First-principles data

[HSE06] beta-Ga2O3 (space group C2/m), F on O's site next to N on O's site (remark: F_O–N_O(+4) may not be converged): metastable charge-state transition level (4+/3+) referenced to the VBM = 1.01 eV, metastable charge-state transition level (4+/3+) under the CBM = 3.18 eV
[r2SCAN] monoclinic zirconium dioxide (space group P2_1/c), Al-on-Zr substitution paired with a Sr-on-Zr substitution (remark: the host may rearrange around Al_Zr–Sr_Zr(-1)): metastable charge-state transition level (1-/2-) referenced to the VBM = 1.18 eV